Calculated properties

CaTiF₆ (calcium hexafluorotitanate) (Fm-3m, #225), +2% (001) biaxial strain, out-of-plane dimension fixed by HSE06+BSE => E_b (lowest direct exciton) 3.824 eV, energy of the lowest optically active exciton 4.344 eV, refractive index at 589 nm including excitonic effects 1.555
Mo₂RhCu₅ (Amm2, #38) by r2SCAN+SOC => DOS within ~0.4 eV of E_F 0.778 states/eV per atom
C₁₄H₁₈ (P2₁/c, #14) by r2SCAN+rVV10 => bulk modulus B 12 GPa
Ta2W5Mo (Pbam) by DFT-r2SCAN => lightness in the CIE L*a*b* color space 79, redness (a*) 2, CIELAB yellow-blue coordinate b* 2, metric chroma C*_ab 3